{"formula": "BaSe2S", "sg": "Cc", "xc": "DFT-HSE06", "theoretical band gap [eV]": 2.56}
{"formula": "RbNdMo2O8", "sg": "Pbcn", "xc": "DFT-r2SCAN", "remark": "4f levels left out", "theoretical band gap [eV]": 4.07}
{"formula": "Nb7Ta", "sg": "I4/mmm, no. 139", "xc": "DFT-HSE06", "theoretical band gap [eV]": 0.00}
{"formula": "AlGa4In3P8", "sg": "Pm, no. 6", "xc": "B1WC", "theoretical band gap [eV]": 1.70}
{"formula": "CoFeTi2", "sg": "P4/mmm, no. 123", "case": "using the Ti2FeIr cell parameters", "xc": "WC", "theoretical band gap [eV]": 0.00}
{"formula": "ZrPtZnIn", "sg": "F-43m", "case": "(110) surface, 4.6 Å film", "xc": "r2SCAN+SOC", "theoretical band gap [eV]": 0.00}
{"formula": "Bi", "sg": "I4/mmm", "xc": "DFT-r2SCAN", "remark": "doubtful: it relaxed to a cell whose proportions differ from the given one's by over 8%", "theoretical band gap [eV]": 0.00, "measured": "Bi (phase not stated): band gap = 0.8 eV (monolayer, planar honeycomb bonded to SiC(0001), topologically nontrivial gap)"}
{"formula": "Th2AlC", "sg": "P63/mmc", "xc": "DFT-r2SCAN", "theoretical band gap [eV]": 0.00}
{"formula": "Na3ScF7", "sg": "Cm", "xc": "DFT-HSE06", "theoretical band gap [eV]": 0.00}
{"formula": "Al3AgCa4", "sg": "Pmm2, no. 25", "xc": "DFT-r2SCAN", "theoretical band gap [eV]": 0.00}
{"formula": "In3Ir2Ca", "sg": "Cmcm, no. 63", "xc": "DFT-r2SCAN", "theoretical band gap [eV]": 0.00}
{"formula": "RhRbF4", "sg": "C2/c, no. 15", "xc": "DFT-HSE06", "theoretical band gap [eV]": 3.01}
{"formula": "CsRbNbCl4Br2", "sg": "I-4m2", "case": "-1.5% uniaxial strain along [001]", "xc": "DFT-PBEsol", "theoretical band gap [eV]": 0.00}
{"formula": "Ca2CuP2O8", "sg": "P-1, no. 2", "xc": "DFT-HSE06", "theoretical band gap [eV]": 4.33}
{"formula": "TaN", "sg": "I41md", "case": "+0.8% biaxial strain in the (001) plane", "xc": "DFT-r2SCAN", "theoretical band gap [eV]": 0.78, "measured": "unstrained TaN (ε, hexagonal B35): band gap = 0 eV (a metal, no gap)"}
{"formula": "CaBi2B4O10", "sg": "P-1", "xc": "DFT-HSE06", "theoretical band gap [eV]": 4.88}
{"formula": "CsGeBi", "sg": "Pnma, no. 62", "xc": "DFT-HSE06", "theoretical band gap [eV]": 1.96}
{"formula": "ReCeCaH6", "sg": "F-43m, no. 216", "xc": "DFT-HSE06", "theoretical band gap [eV]": 2.64}
{"formula": "Mg3SSe2", "sg": "Immm, no. 71", "xc": "TASK", "theoretical band gap [eV]": 4.17}
{"formula": "PuGdBr6", "sg": "C2, no. 5", "xc": "DFT-HSE06", "theoretical band gap [eV]": 3.40}
{"formula": "Sn2CdO2Br2", "sg": "C2/m, no. 12", "case": "two-dimensional crystal, thickness 1 layer", "xc": "HSE12s", "theoretical band gap [eV]": 3.31}
{"formula": "Ir2NiFe4", "sg": "C2/c, no. 15", "xc": "DFT-r2SCAN", "theoretical band gap [eV]": 0.00}
{"formula": "IrCu3La6Sr2O16", "sg": "C2/m, no. 12", "xc": "DFT-HSE06", "theoretical band gap [eV]": 1.61}
{"formula": "Na3Li3MgBr8", "sg": "R-3m", "xc": "DFT-HSE06", "theoretical band gap [eV]": 5.69}
{"formula": "C13H14N4S", "sg": "Pc, no. 7", "xc": "DFT-HSE06", "theoretical band gap [eV]": 4.15}
{"formula": "BiMo2O10", "sg": "P2_1/m, no. 11", "xc": "DFT-HSE06", "theoretical band gap [eV]": 3.20}
{"formula": "MnF2", "sg": "Pbcn, no. 60", "xc": "GW (G0W0@r2SCAN)", "theoretical band gap [eV]": 6.06, "measured": "MnF2 (rutile, P42/mnm): band gap = 9.0 eV"}
{"formula": "GaWSe4", "sg": "C2/m, no. 12", "xc": "SG4", "theoretical band gap [eV]": 0.00}
{"formula": "SnScKF6", "sg": "P3, no. 143", "xc": "DFT-HSE06", "theoretical band gap [eV]": 5.78}
{"formula": "Zr2BaF11", "sg": "Ibam, no. 72", "xc": "DFT-HSE06", "theoretical band gap [eV]": 0.00}
{"formula": "ZnAlB4", "sg": "Immm", "xc": "PBEsol+D3", "theoretical band gap [eV]": 0.00}
{"formula": "C11H12N4", "sg": "P-1, no. 2", "xc": "DFT-HSE06", "theoretical band gap [eV]": 2.97}